First-principles data

1. lanthanum nickel oxide LaNiO3 (space group R-3c, rhombohedral), pair of La_Ni and Ni_La antisite defects, charge: 0: r2SCAN+U swap energy ΔE_swap for two nearby atoms 4.97 eV
2. triclinic nickel(II) metavanadate, Ni–V exchange defect, charge: 0: r2SCAN+U swap energy ΔE_swap for two nearby atoms 1.62 eV
3. Sc-Pd-Ag compound ScPd2Ag (space group P4/mmm, tetragonal), pair of Ag_Pd and Pd_Ag antisite defects, charge: 0: DFT (r2SCAN) swap energy ΔE_swap for two nearby atoms 0.18 eV